SrMgSn<sub>2</sub> in P4/mmm, recoil-free γ-ray resonance absorption by tin-119 by r²SCAN → isomer shift (IS) at the Sn site relative to CaSnO<sub>3</sub> or SnO<sub>2</sub> 2.37 mm/s, quadrupole splitting (QS) at the Sn site 1.61 mm/s, electric field gradient V<sub>zz</sub> at Sn -17.8 ×10²¹ V/m², tin electric field gradient (EFG) asymmetry parameter 0.78
Tl<sub>2</sub>HfSnS<sub>5</sub> in Cmc2<sub>1</sub>, recoil-free γ-ray resonance absorption by tin-119 by r²SCAN+rVV10 → isomer shift (IS) at the Sn site relative to CaSnO<sub>3</sub> or SnO<sub>2</sub> 1.40 mm/s, quadrupole splitting (QS) at the Sn site 1.27 mm/s, electric field gradient V<sub>zz</sub> at Sn -15.3 ×10²¹ V/m², tin electric field gradient (EFG) asymmetry parameter 0.12
CoSnF<sub>6</sub>·6H<sub>2</sub>O in P-1, recoil-free γ-ray resonance absorption by tin-119 by r²SCAN+rVV10 → isomer shift (IS) at the Sn site relative to CaSnO<sub>3</sub> or SnO<sub>2</sub> -0.29 mm/s, quadrupole splitting (QS) at the Sn site -0.02 mm/s, electric field gradient V<sub>zz</sub> at Sn 0.23 ×10²¹ V/m², tin electric field gradient (EFG) asymmetry parameter 0.54
C<sub>11</sub>H<sub>14</sub>Cl<sub>2</sub>N<sub>2</sub>Sn in P-1, recoil-free γ-ray resonance absorption by tin-119 by r²SCAN+rVV10 → isomer shift (IS) at the Sn site relative to CaSnO<sub>3</sub> or SnO<sub>2</sub> 1.41 mm/s, quadrupole splitting (QS) at the Sn site 4.10 mm/s, electric field gradient V<sub>zz</sub> at Sn -49.4 ×10²¹ V/m², tin electric field gradient (EFG) asymmetry parameter 0.07
Y<sub>2</sub>GaSn in P2<sub>1</sub>/m, recoil-free γ-ray resonance absorption by tin-119 by r²SCAN → isomer shift (IS) at the Sn site relative to CaSnO<sub>3</sub> or SnO<sub>2</sub> 1.79 mm/s, quadrupole splitting (QS) at the Sn site 0.78 mm/s, electric field gradient V<sub>zz</sub> at Sn -8.92 ×10²¹ V/m², tin electric field gradient (EFG) asymmetry parameter 0.54
Hf<sub>3</sub>Zr<sub>3</sub>FeSn<sub>2</sub> in P-62m, recoil-free γ-ray resonance absorption by tin-119 by r²SCAN → isomer shift (IS) at the Sn site relative to CaSnO<sub>3</sub> or SnO<sub>2</sub> 1.69 mm/s, quadrupole splitting (QS) at the Sn site -1.41 mm/s, electric field gradient V<sub>zz</sub> at Sn 17.0 ×10²¹ V/m², tin electric field gradient (EFG) asymmetry parameter 0.00
Ti4SnO10 in P-1, 119Sn Mössbauer spectrum by r²SCAN → isomer shift (IS) at the Sn site relative to CaSnO<sub>3</sub> or SnO<sub>2</sub> 0.05 mm/s, quadrupole splitting (QS) at the Sn site 0.34 mm/s, electric field gradient V<sub>zz</sub> at Sn 3.60 ×10²¹ V/m², tin electric field gradient (EFG) asymmetry parameter 0.98
ErPd₂Sn in Fm-3m, #225, Sn-119 Mossbauer data by r²SCAN → isomer shift (IS) at the Sn site relative to CaSnO<sub>3</sub> or SnO<sub>2</sub> 1.53 mm/s, quadrupole splitting (QS) at the Sn site 0.00 mm/s
La<sub>3</sub>SnO in Imm2, recoil-free γ-ray resonance absorption by tin-119 by r²SCAN+rVV10 → isomer shift (IS) at the Sn site relative to CaSnO<sub>3</sub> or SnO<sub>2</sub> 1.89 mm/s, quadrupole splitting (QS) at the Sn site 0.63 mm/s, electric field gradient V<sub>zz</sub> at Sn -7.57 ×10²¹ V/m², tin electric field gradient (EFG) asymmetry parameter 0.19
La4SnPSe2 in P2/m, 119Sn Mössbauer spectrum by r²SCAN+rVV10 → isomer shift (IS) at the Sn site relative to CaSnO<sub>3</sub> or SnO<sub>2</sub> 2.02 mm/s, quadrupole splitting (QS) at the Sn site 0.08 mm/s, electric field gradient V<sub>zz</sub> at Sn -1.00 ×10²¹ V/m², tin electric field gradient (EFG) asymmetry parameter 0.29
HfSnS<sub>4</sub> in C2/m, recoil-free γ-ray resonance absorption by tin-119 by r²SCAN+rVV10 → isomer shift (IS) at the Sn site relative to CaSnO<sub>3</sub> or SnO<sub>2</sub> 1.07 mm/s, quadrupole splitting (QS) at the Sn site -0.39 mm/s, electric field gradient V<sub>zz</sub> at Sn 4.75 ×10²¹ V/m², tin electric field gradient (EFG) asymmetry parameter 0.10
BaPt2Sn in Pmmn, 119Sn Mössbauer spectrum by r²SCAN → isomer shift (IS) at the Sn site relative to CaSnO<sub>3</sub> or SnO<sub>2</sub> 1.48 mm/s, quadrupole splitting (QS) at the Sn site -0.81 mm/s, electric field gradient V<sub>zz</sub> at Sn 9.53 ×10²¹ V/m², tin electric field gradient (EFG) asymmetry parameter 0.44
Sc2Zn2Sn in P4/mbm, 119Sn Mössbauer spectrum by r²SCAN → isomer shift (IS) at the Sn site relative to CaSnO<sub>3</sub> or SnO<sub>2</sub> 1.60 mm/s, quadrupole splitting (QS) at the Sn site 0.36 mm/s, electric field gradient V<sub>zz</sub> at Sn -4.36 ×10²¹ V/m², tin electric field gradient (EFG) asymmetry parameter 0.00
Cu<sub>8</sub>In<sub>3</sub>Sn in P3m1, recoil-free γ-ray resonance absorption by tin-119 by r²SCAN → isomer shift (IS) at the Sn site relative to CaSnO<sub>3</sub> or SnO<sub>2</sub> 2.09 mm/s
ZrNbSnC in P-3m1, recoil-free γ-ray resonance absorption by tin-119 by r²SCAN → isomer shift (IS) at the Sn site relative to CaSnO<sub>3</sub> or SnO<sub>2</sub> 2.00 mm/s, quadrupole splitting (QS) at the Sn site 2.32 mm/s, electric field gradient V<sub>zz</sub> at Sn -28.0 ×10²¹ V/m², tin electric field gradient (EFG) asymmetry parameter 0.00
Ti<sub>4</sub>InSn in C2/m, recoil-free γ-ray resonance absorption by tin-119 by r²SCAN → isomer shift (IS) at the Sn site relative to CaSnO<sub>3</sub> or SnO<sub>2</sub> 1.66 mm/s, quadrupole splitting (QS) at the Sn site -1.07 mm/s, electric field gradient V<sub>zz</sub> at Sn 12.9 ×10²¹ V/m², tin electric field gradient (EFG) asymmetry parameter 0.07
Na<sub>2</sub>BeSnCl<sub>6</sub> in R3, recoil-free γ-ray resonance absorption by tin-119 by r²SCAN+rVV10 → isomer shift (IS) at the Sn site relative to CaSnO<sub>3</sub> or SnO<sub>2</sub> 3.68 mm/s, quadrupole splitting (QS) at the Sn site 0.91 mm/s, electric field gradient V<sub>zz</sub> at Sn -10.9 ×10²¹ V/m², tin electric field gradient (EFG) asymmetry parameter 0.00